Simulation summary

Mg4TeSe2S(100) (space group P-4m2), terminated by Mg2Se2 over Mg2TeS, from the bulk band edges
functional: r²SCAN+rVV10
surface ionization potential (IP): 5.75 eV

Nd3TaO7(011) (space group C222_1), terminated by O over O, O and 2 O, from the bulk band edges
functional: DFT-r2SCAN
remark: 4f levels left out
surface ionization potential (IP): 6.21 eV

magnesium fluorosulfate (MgS2O6F2) (space group P-3), (0001) face
functional: r²SCAN+rVV10
surface ionization potential (IP): 8.66 eV

SrMgB2O5(10-1) (space group P2_1/c), terminated by a half-occupied layer of Sr over Mg, O, O, O, B4O4, O, O, O, Mg and 2 Sr, from the bulk band edges
functional: DFT-HSE06
surface ionization potential (IP): 5.83 eV

SrCu2O4(011) (space group Fmmm)
functional: r²SCAN+rVV10
surface ionization potential (IP): 5.59 eV

antimony sulfide (Sb2S3) (space group C2/m), (100) face, terminated by S over Sb and 2 S, from the bulk band edges
functional: DFT-HSE06
surface ionization potential (IP): 5.90 eV

YAgSn2Se4(100) (space group P2/m), terminated by a half-occupied layer of YSn over 2 Se, from the bulk band edges
functional: DFT-HSE06
surface ionization potential (IP): 4.27 eV

Pb3TiO5 (space group P21), (101) surface
functional: DFT-r2SCAN
surface ionization potential (IP): 5.53 eV

Fe4O5(001) (space group Cmcm), terminated by O over Fe and O, from the bulk band edges
functional: r²SCAN+U
surface ionization potential (IP): 5.55 eV

Pb2NbO2(SeO3)2Cl(100) (space group P2_1), terminated by O over Se, from the bulk band edges
functional: DFT-r2SCAN
surface ionization potential (IP): 6.99 eV

CoSF(001) (space group P2/m), terminated by a half-occupied layer of F over a half-occupied layer of Co, a half-occupied layer of F and S, from the bulk band edges
functional: DFT-r2SCAN
surface ionization potential (IP): 5.99 eV

huntite-type yttrium gallium borate(11-23) (space group R32), terminated by O over 2 O, from the bulk band edges
functional: DFT-r2SCAN
surface ionization potential (IP): 7.53 eV

CdZnTeSe(01-18) (space group R3m), terminated by CdSe over ZnTe, from the bulk band edges
functional: r²SCAN+rVV10
surface ionization potential (IP): 5.70 eV

KCa(NH2)3(010) (space group P2_1/c), terminated by H over KNH3, from the bulk band edges
functional: DFT-HSE06
surface ionization potential (IP): 4.33 eV

La3NbO7(001) (space group Cmcm), terminated by La2O3 over 2 O, from the bulk band edges
functional: DFT-HSE06
surface ionization potential (IP): 4.87 eV

CaMnSi(001) (space group P4/nmm), terminated by Ca over Si, from the bulk band edges
functional: DFT-r2SCAN
surface ionization potential (IP): 2.27 eV

indium nitride (InN), (10-10) face
functional: DFT-r2SCAN
surface ionization potential (IP): 5.24 eV

Zn2InPN4 (space group Pmn21), (010) surface, ending in Zn2N2 over N, from the bulk band edges
functional: DFT-HSE06
surface ionization potential (IP): 5.99 eV

CsTmCdTe3(021) (space group Cmcm), terminated by a half-occupied layer of Tm over Te, from the bulk band edges
functional: DFT-HSE06
remark: 4f levels left out
surface ionization potential (IP): 4.26 eV

nickel(II) sulfate (NiSO4) (space group Cmcm), (110) face, terminated by O over S and 2 O, from the bulk band edges
functional: r²SCAN+U
surface ionization potential (IP): 10.12 eV

potassium neodymium tungstate (KNdW2O8) (space group C2/m), (11-1) face, terminated by O over O, O and WO2, from the bulk band edges
functional: DFT-HSE06
remark: 4f levels left out
surface ionization potential (IP): 7.84 eV

magnesium cyanamide (MgCN2) (space group R-3m), (10-10) face, 5.6 Å thin film
functional: DFT-PBEsol
remark: doubtful: the cells may differ in a second way, such as a distortion that only some of them made, so their differences needn't come from the stated change
surface ionization potential (IP): 5.22 eV

Sr6ZrO8(210) (space group Fm-3m), terminated by O over Sr4O2, from the bulk band edges
functional: DFT-HSE06
surface ionization potential (IP): 4.83 eV

Sr2BiGaO6(001) (space group I4/m), terminated by BiGaO4 over Sr2O2, from the bulk band edges
functional: DFT-HSE06
surface ionization potential (IP): 6.90 eV